Computed values

substitutional Sb on the Ge/Si site at the PtSi(110)/Si0.5Ge0.5(111) interface, impurity sheet density 1.25×10¹⁴ cm⁻² | HSE06 (remark: a lone dopant may differ; an idealized interface; the same calculation in r2SCAN failed its lab check) | relative energy (Ge site in bulk-like Si0.5Ge0.5 vs. main interface site) 1.14 eV | energy relative to the main interface site (Si site, third atomic layer of Si0.5Ge0.5) 0.39 eV | energy on the Ge site in the first atomic layer of Si0.5Ge0.5 relative to the main interface site 0.00 eV | energy on the Si site in the first atomic layer of Si0.5Ge0.5 relative to the main interface site 0.07 eV | relative energy (Si site in bulk-like PtSi vs. main interface site) 1.83 eV
S occupying the Si site at the junction of C49 TiSi2(131) with Si(111), impurity sheet density 1.3×10¹⁴ cm⁻² | HSE06 (remark: a lone dopant may differ; an idealized interface; the same calculation in r2SCAN failed its lab check) | energy with respect to the main interfacial site when replacing Si in the silicon interior 2.02 eV | E(Si site, 3rd atomic layer of Si) − E(main interface site) 0.97 eV | substitutional site energy on the Si site in the first atomic layer of C49-TiSi2, relative to the main interface site 0.00 eV | impurity energy on the silicon sublattice deep inside C49-TiSi2, measured from the main interface site 1.81 eV
Te in place of Si at the interface of SiO2 on Si(111), abrupt model, 1.95×10¹⁴ per cm² | HSE06 (remark: another sort of site lies lower; energies inside the oxide are probably several eV too high; a lone dopant may differ; an idealized interface; this method failed its lab check) | energy with respect to the main interfacial site when replacing Si in the silicon interior 0.50 eV | substitutional impurity energy in the second atomic plane of silicon, referenced to the principal interface site 0.13 eV | ΔE vs. main interface site (Si site, atomic layer 1 of Si) 0.00 eV | interfacial substitutional (O site) energy offset from the main interface site -1.41 eV | relative energy (Si site in bulk-like SiO2 vs. main interface site) 5.69 eV